Calculated properties

crystal; symmetry; system; theory; remark; result; experimental value
NbTe4(110) surface; P4/ncc, tetragonal; terminated by 2 Te over Te; r2SCAN+rVV10; -; outer atoms move out from slab middle (Te) 0.01 Å; -
NbMg2BO6; Pnma, orthorhombic; -; DFT-r2SCAN; -; "quadrupole coupling size (Nb) 76.1 MHz; highest NQR line (Nb) 12.1 MHz; field gradient Vzz (B) -0.65 ×10²¹ V/m²; field gradient's asymmetry (B) 0.96; quadrupole coupling size (B) 0.641 MHz; highest NQR line (B) 0.366 MHz"; -
Sr5OS4; I4; holes; HSE06 with spin–orbit coupling; -; highest power factor over relaxation time (with a coefficient of at least 100 microvolt per K, 300 K) 10 ×10¹⁰ W/(m K² s); -
Ga3ZnMg2; Cm, monoclinic; -; DFT-r2SCAN; -; "absorption of a small sphere in water (400 to 700 nm) 6.2 μm²/μm³; absorption of a small sphere in water (700 to 1350 nm) 3.1 μm²/μm³"; -
Al2CuPt2; P3m1, trigonal; with the lattice vectors of Ni2CuAl2; DFT-PBEsol; -; resistivity times mean free path, ρλ (along c) 15.15 10⁻¹⁶ Ω m²; -
zinc-blende GaSb; F-43m; on the r2SCAN+rVV10 structure; QSGW; -; calculated band gap 1.2 eV; band gap 0.68 eV (zinc-blende, direct)
C9H6OS; Pc, monoclinic; -; r2SCAN+rVV10; -; "field gradient Vzz (O) -14.2 ×10²¹ V/m²; field gradient's asymmetry (O) 0.20; quadrupole coupling size (O) 8.77 MHz; highest NQR line (O) 2.61 MHz; field gradient Vzz (S) 16.4 ×10²¹ V/m²; field gradient's asymmetry (S) 0.77"; -
CuBa4; Cmce, orthorhombic; -; r2SCAN+rVV10; -; states at the Fermi level 0.81 per eV per atom; -
CdCuF4(101) surface; I4/mcm, tetragonal; terminated by F over Cu and, on the other side, terminated by F over Cd; DFT-r2SCAN; -; "mean surface energy 0.66 J/m²; empty surface states below conduction bottom 0.26 eV; mean tensile surface stress averaged over directions 0.2 N/m"; -
IrTi5; C2/m, monoclinic; -; HSE12+SOC; -; calculated band gap 0.0 eV; -
T′-CuNd2O4; I4/mmm, tetragonal; -; DFT-r2SCAN; -; "rms displacement along one axis at 0 K (Nd) 0.031 Å; rms displacement along one axis at 0 K (Cu) 0.039 Å; rms displacement along one axis at 0 K (O) 0.057 Å"; -
monolayer antimonene on Nb(100); -; -; r2SCAN+rVV10 with HSE06 band edges; "the sheet didn't stay whole; this method failed a lab check: a barrier's change between two contacts, against spectra"; "electron barrier 1.22 eV; hole barrier 0.252 eV"; -
ilmenite-type SnTiO3; -; at T = 600 K; r2SCAN+rVV10; -; "frequency below which heat is carried (50%) 44 cm-1; frequency below which heat is carried (90%) 120 cm-1"; -
ScWB3; Cmcm; -; DFT-r2SCAN; -; states at the Fermi level 0.16 per eV per atom; -
Ti3NiZn2; P4/mmm; -; DFT-r2SCAN; -; "colour CIELAB (L*) 76; colour CIELAB (a*) 2; colour CIELAB (b*) 3; colour CIELAB (C*) 3"; -
Sn5InFe3; P6/mmm, hexagonal; -; DFT-r2SCAN; -; "field gradient Vzz (Fe) -5.44 ×10²¹ V/m²; field gradient's asymmetry (Fe) 0.81; field gradient Vzz (In) -2.32 ×10²¹ V/m²; field gradient's asymmetry (In) 0.00; quadrupole coupling size (In) 43.2 MHz; highest NQR line (In) 7.20 MHz"; -
Mo2Ti3; R-3m, rhombohedral; -; DFT-r2SCAN; -; resistivity at 300 K 56 μΩ cm; -
C30H32N2; P-1, triclinic; -; r2SCAN+rVV10 shifted to the HSE06 gap; -; "onset of direct absorption at 1 per μm 4.72 eV; calculated onset above band gap 0.14 eV; onset of direct absorption at 10 per μm 5.43 eV; direct absorption at 589 nm 0.00 per μm; efficiency of an ideal solar cell 0.5 μm thick by direct absorption 0.0 %"; -
Ca2BaF6; C2/m, monoclinic; -; DFT-r2SCAN; -; "mean on site force constant (Ba) 105 N/m; mean on site force constant (Ca) 169 N/m; mean on site force constant (F) 76 N/m"; -
TiHfMg2N4; P2/m, monoclinic; -; PET-OMAD-S (machine-learned potential); -; volume 10 Å³/atom; -
Pt7Rh4Ni; P-3m1, trigonal; -; DFT-r2SCAN; -; "mean Bader basin volume (Ni) 10.6 Å³; mean Bader basin volume (Rh) 13.8 Å³; mean Bader basin volume (Pt) 15.5 Å³"; -
C2H9N4O5P; P-1; -; r2SCAN+rVV10; -; formation energy -0.9 eV/atom; -
C6H14N8O4S2; C2/c, monoclinic; -; r2SCAN with spin–orbit coupling; -; "valence spin splitting 0.00 meV; valence spin splitting coefficient α 0.00 eV Å; conduction spin splitting 0.00 meV; conduction spin splitting coefficient α 0.00 eV Å"; -
Cu2BaSe2; Fddd, orthorhombic; -; DFT-r2SCAN; -; "bulk over shear modulus 3.21; longitudinal sound speed 3.73 km/s; transverse sound speed 1.75 km/s; mean sound speed 1.97 km/s; Debye temperature 207 K; minimum lattice thermal conductivity 0.50 W/(m K)"; -